First-principles data

| compound | method | remark | result |
|---|---|---|---|
| Cmcm Fe3Al2Si4(010) on R-3m Sb(0001) | r²SCAN+rVV10 | - | interfacial work of separation 1.59 J/m2; shortest nearest-neighbour distance across the interface 2.42 Å; contact potential V_c -0.303 eV |
| P-4m2 InGaP2(112) [zincblende (110)] on Fd-3m Ge(110), fit 2 | r²SCAN+rVV10 | - | interfacial work of separation 2.14 J/m2; smallest atom-to-atom distance between the two slabs 2.36 Å; interface dipole -0.13 eV |
| Co (0001) deposited on anatase-type TiO2 (001) | r²SCAN+rVV10 | this method failed a lab check: a work of adhesion's change between two substrates | interfacial work of separation 1.46 J/m2; work of adhesion (capped at twice the metal surface energy) 1.46 J/m2; contact angle (CA) 115 ° |
| Os(0001) on WO3(−101) (monoclinic tungsten trioxide structure) | r²SCAN+rVV10 | this method failed a lab check: a work of adhesion's change between two substrates | interfacial work of separation 0.83 J/m2; work of adhesion (capped at twice the metal surface energy) 0.83 J/m2; contact angle (CA) 141 ° |
| NiAl (110) deposited on Li-terminated LiAlO2 (101) | r²SCAN+rVV10 | this method failed a lab check: a work of adhesion's change between two substrates | interfacial work of separation 0.77 J/m2; work of adhesion (capped at twice the metal surface energy) 0.77 J/m2; contact angle (CA) 128 ° |
| tetragonal SnO2 (110) on hexagonal InGaO3 (10-12) | r²SCAN+rVV10 | - | interfacial work of separation 2.36 J/m2; shortest nearest-neighbour distance across the interface 1.99 Å; interface dipole -0.66 eV |
| Fm-3m Au(111) on R-3m RbNdSe2(10-14), fit 2 | r²SCAN+rVV10 | this method failed a lab check: work of separation | interfacial work of separation 0.830 J/m2 |
| hexagonal Mg (0001) on orthorhombic Zr2Se (010) | r²SCAN+rVV10 | - | interfacial work of separation 1.60 J/m2; shortest nearest-neighbour distance across the interface 2.57 Å; contact potential V_c 0.161 eV |
| Pnma NiGe(101) on I41/amd TiO2(101) | r²SCAN+rVV10 | this method failed a lab check: work of separation | interfacial work of separation 0.85 J/m2 |
| Pm-3m HoHg(111) on Fm-3m Co(111) | r²SCAN+rVV10 | - | interfacial work of separation 3.04 J/m2; shortest nearest-neighbour distance across the interface 2.65 Å; contact potential V_c -0.95 eV |
| orthorhombic TiSi (210) on tetragonal Ba2HfS4 (001) | r²SCAN+rVV10 | this method failed a lab check: work of separation | interfacial work of separation 1.10 J/m2 |
| rhombohedral MgAl2Se4 (0001) on zinc-blende ZnTe (110) | r²SCAN+rVV10 | - | interfacial work of separation 0.156 J/m2; shortest nearest-neighbour distance across the interface 3.74 Å; interface dipole -0.0490 eV |